{"compound": "lithium manganese dioxide", "space_group": "I-42d", "method": "r2SCAN", "unit cell volume [Å³]": 159.5, "number of atoms in the cell": 16, "volume per atom [Å³]": 9.970}
{"compound": "bcc elemental antimony", "method": "rVV10", "unit cell volume [Å³]": 56.88, "number of atoms in the cell": 2, "volume per atom [Å³]": 28.44}
{"compound": "CoAgCu3", "space_group": "Imm2", "method": "MACE-MPA-0 (machine-learned potential)", "unit cell volume (Z = 2) [Å³]": 130.8}
{"compound": "MgHgSn2As3P", "space_group": "P1", "method": "MACE-MPA-0 (machine-learned potential)", "unit cell volume [Å³]": 224.1, "number of formula units Z": 1, "volume per atom [Å³]": 28.01}
{"compound": "Ga3BP4", "space_group": "R3m", "method": "PBEsol", "unit cell volume (hexagonal axes) [Å³]": 436.4, "number of formula units Z": 3}
{"compound": "AlSF", "space_group": "P4/nmm", "method": "r2SCAN+D3(BJ)-ATM+SOC", "unit cell volume (Z = 2) [Å³]": 80.32, "volume per atom [Å³]": 13.39}
{"compound": "Zr8Sn4CN3", "space_group": "P-3m1", "method": "PBEsol", "unit cell volume (Z = 1) [Å³]": 272.8}
{"compound": "FeSb2O6", "space_group": "P4_2/mnm", "method": "PBEsol", "unit cell volume [Å³]": 208.2, "number of formula units Z": 2}
{"compound": "Cu3GeTe4", "space_group": "I-42m", "method": "r2SCAN+rVV10", "unit cell volume [Å³]": 412.2, "number of atoms in the cell": 16, "volume per atom [Å³]": 25.76}
{"compound": "SnCd2HgSe4", "space_group": "I-4", "method": "HSE06", "unit cell volume [Å³]": 502.0, "number of formula units Z": 2}
{"compound": "Ba2SbTaO6", "space_group": "P4/mmm", "method": "PBEsol", "unit cell volume [Å³]": 149.2, "number of formula units Z": 1, "volume per atom [Å³]": 14.92}
{"compound": "HfAgPtZn", "space_group": "I-4m2", "method": "LDA", "unit cell volume [Å³]": 127.8, "number of atoms in the cell": 8}
{"compound": "LiAuNb2O6", "space_group": "R3", "method": "r2SCAN+rVV10", "unit cell volume (hexagonal axes, 30 atoms) [Å³]": 345.0, "volume per atom [Å³]": 11.50}
{"compound": "Cs2Rb3NpO6", "space_group": "C2/m", "method": "r2SCAN", "unit cell volume (24 atoms) [Å³]": 531.8}
{"compound": "Ni3Ru2Al6", "space_group": "P-3m1", "method": "r2SCAN", "unit cell volume (11 atoms) [Å³]": 144.5}
{"compound": "RuAsSe", "space_group": "P21/c", "method": "r2SCAN", "unit cell volume [Å³]": 213.8, "number of formula units Z": 4}